Formula & Symmetry & System & Theory & Result \\
\hline
wurtzite BeTe & P63mc & interstitial Be & HSE06 hybrid DFT & transition level above valence band (-1/-2) 2.61 eV; transition level below conduction band (-1/-2) 0.31 eV \\
Ta$_7$Nb$_8$IrC$_{16}$ & P-1, triclinic & - & r2SCAN meta-GGA & density 11.12 g/cm³; energy above competing phases 120 meV/atom; cohesive energy 7.91 eV/atom; states at Fermi level 0.30 per eV per atom \\
Ac$_5$Bi$_2$O$_{10}$Cl & C2/m, monoclinic & - & r2SCAN meta-GGA & mean Bader charge (Bi) 1.69 e; mean Bader charge (Ac) 2.27 e; mean Bader charge (O) -1.39 e; mean Bader charge (Cl) -0.83 e \\
Ba$_2$MgThS$_5$ & Cmc2$_1$, orthorhombic & - & r²SCAN+rVV10 & theoretical least direct gap 2.21 eV; theoretical band gap with spin-orbit coupling 2.21 eV \\
NaLiCuH$_3$ & P2$_1$/m, monoclinic & - & r²SCAN shifted to the HSE06 gap & refractive index at long wavelengths 1.97; electronic permittivity 3.88; refractive index at 589 nm 2.08; birefringence at long wavelengths 0.308; birefringence at 589 nm 0.423; Abbe number 11 \\
Tl$_2$NdBiS$_4$ & P2/m, monoclinic & - & r²SCAN+rVV10 shifted to the HSE06 gap & refractive index at long wavelengths 3.04; electronic permittivity 9.22; refractive index at 589 nm 3.59; birefringence at long wavelengths 0.059; birefringence at 589 nm 0.153; onset of direct absorption at 1 per μm 1.96 eV \\
Sr$_2$IrNi & R3m, rhombohedral & neutral interstitial Sr, 28 atoms per supercell & BEEF-vdW & density of states within about 0.4 eV of the Fermi level 1.075 states/eV per atom \\
Ce$_3$Th$_3$O$_{11}$ & Pm, monoclinic & - & r²SCAN+U & states at the Fermi level per eV per atom of its element (Ce 5d) 0.045; states at the Fermi level per eV per atom of its element (Ce 4f) 3.22; states at the Fermi level per eV per atom of its element (Th 6d) 0.010; states at the Fermi level per eV per atom of its element (Th 5f) 0.011; states at the Fermi level per eV per atom of its element (O 2p) 0.016 \\